barium arsenide BaAs3 (P2_1/c)
functional: r2SCAN+rVV10 shifted to the HSE06 gap
refractive index na at 589 nm: 4.10
refractive index at 589 nm for light polarized along b: 4.42
RI (λ = 589 nm, ⊥ ab plane): 4.56

Fe3P2O11H3 (Pbcn)
functional: r2SCAN+U shifted to the HSE06 gap
refractive index na at 589 nm: 1.98
refractive index at 589 nm for light polarized along b: 1.91
n (E ∥ c, λ = 589 nm): 1.89

RaIF (P4/nmm)
functional: r2SCAN+rVV10 shifted to the HSE06 gap
ordinary index no at 589 nm (E ⊥ c): 1.93
n (E ∥ c, λ = 589 nm): 1.92

NbHSe2 (R3m)
functional: r2SCAN+rVV10 shifted to the HSE06 gap
ordinary index no at 589 nm (E ⊥ c): 3.91
n (E ∥ c, λ = 589 nm): 3.42